Calculated properties

formula  space group  method  net magnetization [μ_B/atom]
La4Ag3  I4/mmm  r2SCAN  0.31